First-principles data

* Ni₂₀Ga₃B₆ in Fm3̄m, #225, elements: metals: r²SCAN energy of the cheapest swap of two unlike atoms 0.94 eV
* YGeTe₃ in P3̄1m, #162, elements: metals: r²SCAN energy of the cheapest swap of two unlike atoms 2.05 eV
* SnTe₂ in P3̄m1, #164: r²SCAN+rVV10 energy of the cheapest swap of two unlike atoms 0.52 eV
* Sc₂Te₂Se in Fddd, #70: r²SCAN (remark: another defect is cheaper) energy of the cheapest swap of two unlike atoms 7.22 eV
* LaCuSb₂ in P4/nmm, #129, elements: metals: r²SCAN energy of the cheapest swap of two unlike atoms 3.50 eV
* KCuPtS3 in P63/mcm: r²SCAN energy of the cheapest swap of two unlike atoms 2.43 eV
* TbTiSi in P4/nmm, #129, elements: metals: r²SCAN energy of the cheapest swap of two unlike atoms 1.96 eV
* K₂ZnZrSeS₃ in Cm, #8: r²SCAN energy of the cheapest swap of two unlike atoms 1.75 eV
* CsZn₄As₃ in P4/mmm, #123, elements: metals: r²SCAN energy of the cheapest swap of two unlike atoms 2.53 eV
* Ho₅BiTe₅ in C2/m, #12: r²SCAN+rVV10 energy of the cheapest swap of two unlike atoms 0.31 eV
* Fe₃As in P6₃/mmc, #194, elements: metals: r²SCAN energy of the cheapest swap of two unlike atoms 1.56 eV